First-principles data

crystal & space group & method & remark & result & observed \\
\hline
Ni$_{9}$Ge$_{2}$Si & P-3m1 & r²SCAN & - & crystal density 8.93 g/cm^3; energy relative to competing phases 80 meV atom⁻¹; cohesive energy 4.75 eV atom⁻¹; DOS at E$_{F}$ 0.64 per eV per atom & - \\
glassy Al$_{2}$O$_{3}$-HfO$_{2}$-La$_{2}$O$_{3}$ (molar ratio 52.8:40:7.2) & - & r2SCAN+rVV10 & a learned potential made the glass & mass per unit volume 5.354 g/cm^3; Young's modulus (Y) 131.124 GPa; avg. CN of cations 5.223; mean bond length ⟨d⟩ 1.984 Å; ΔE$_{form}$ -3.404 eV atom⁻¹ & - \\
glassy SrO-Al$_{2}$O$_{3}$-SiO$_{2}$ (molar ratio 47.1:17.6:35.3) & - & r2SCAN+rVV10 & a learned potential made the glass & volumetric mass density 3.49 g/cm^3 & - \\
Th2N2Te & P42/nmc & r²SCAN & - & crystal density 7.98 g/cm^3; energy relative to competing phases 133 meV atom⁻¹; cohesive energy 6.68 eV atom⁻¹ & Th2N2Te (U2N2Sb type, I4/mmm): density = 9.44 g/cm³ (X-ray density, X-ray diffraction) \\